DFT results

We ran r2SCAN meta-GGA on LiY<sub>3</sub>Tl<sub>4</sub> in R-3m and found that its volume of the conventional unit cell (hexagonal axes, 24 atoms) is 620.4 Å³ and its volume per atom is 25.85 Å³.
We ran r2SCAN+rVV10 on Rb3Au2TlSb2 in Pm and found that its volume of the conventional unit cell (Z = 1) is 275.8 Å³ and its volume per atom is 34.47 Å³.